DFT results

Task: estimate the r²SCAN+SOC result for HfZr2CN2 (space group Immm).
Answer: energy of formation -1.71 eV/atom

Task: estimate the r²SCAN+rVV10 with HSE06 band edges result for a native Mo interstitial in WMoSe4 (space group Cmm2) (at the allowed chemical potentials that minimize its formation energy).
Answer: formation energy with Fermi level at valence band top (charge +4) 4.56 eV, formation energy with Fermi level at valence band top (charge +3) 3.77 eV, formation energy with Fermi level at valence band top (charge +2) 3.57 eV, formation energy with Fermi level at valence band top (charge +1) 3.86 eV, formation energy with Fermi level at valence band top (charge 0) 4.87 eV and formation energy with Fermi level at valence band top (charge -1) 6.06 eV